Computed values

At the GGA-PBE level, cubic AcPo (No. 225) shows a unit cell volume (8 atoms) of 323.3 Å³.

According to rVV10, monoclinic CoAsO₄ (No. 12) has a unit cell volume (12 atoms) of 128.3 Å³.